Calculated properties

t-zirconium dioxide, point defect Ru_i / HSE06 (remark: further charges may be stable) / transition level ε(4+/3+) measured from the VBM 1.28 eV / transition level ε(4+/3+) measured down from the CBM 4.43 eV / transition level ε(3+/2+) measured from the VBM 2.15 eV / transition level ε(3+/2+) measured down from the CBM 3.56 eV / transition level ε(2+/0) measured from the VBM 4.36 eV / transition level ε(2+/0) measured down from the CBM 1.36 eV
tetrabasic lead sulfate (4BS), point defect O_i / DD-RSH-CAM (remark: further charges may be stable) / transition level ε(2+/0) measured from the VBM 1.23 eV / transition level ε(2+/0) measured down from the CBM 3.03 eV / transition level ε(0/2−) measured from the VBM 2.08 eV / transition level ε(0/2−) measured down from the CBM 2.18 eV
Bi3InMo2O12 (space group C2/c, no. 15), point defect F_O, 8f site, fractional coordinates 0.05, 0.29, 0.53 / r2SCAN with HSE06 band edges (remark: further charges may be stable) / transition level ε(1+/0) measured from the VBM 2.94 eV / transition level ε(1+/0) measured down from the CBM 1.02 eV
Zn4O(AsO4)2 (space group P21/c, no. 14), point defect Al_Zn, 4e (0.4, 0.02, 0.85) / HSE06 / transition level ε(1+/1−) measured from the VBM 3.61 eV / transition level ε(1+/1−) measured down from the CBM 0.19 eV